First-principles data

Compound & Space group & Method & Result \\
\hline
La2Te & P4/nmm & r2SCAN+rVV10 & conventional cell volume 193.2 Å³; number of formula units Z 2; volume per atom 32.20 Å³ \\
HfSnO4 & Pmma & r2SCAN & conventional cell volume (Z = 8) 592.3 Å³ \\
LaMn2Si2 & I4/mmm & PBE & conventional cell volume 171.1 Å³; number of formula units Z 2 \\
HoIr2Si2 & P4/nmm & r2SCAN & conventional cell volume (Z = 2) 164.3 Å³; volume per atom 16.43 Å³ \\
LaNb2Ru3 & P4/mmm & r2SCAN & conventional cell volume (Z = 1) 108.0 Å³ \\
ordered Rb0.5K0.5Ba3 & P-6m2 & RPBE & conventional cell volume (8 atoms) 496.3 Å³; volume per atom 62.04 Å³ \\
BeHgGeTe4 & I-4 & WC & conventional cell volume 409.6 Å³; number of formula units Z 2 \\
LaY2ScO6 & R3 & AM05 & conventional cell volume (hexagonal axes) 421.2 Å³; number of formula units Z 3; volume per atom 14.04 Å³ \\